Compound  Case  Theory  Remark  Highest stable charge [e]
monoclinic HfO2  defect pair of a Sr dopant on a Hf site and an Y dopant on a Hf site (SrHf–YHf)  DFT-HSE06  the host may rearrange around Sr_Hf–Y_Hf(0); shallow levels aren't counted  0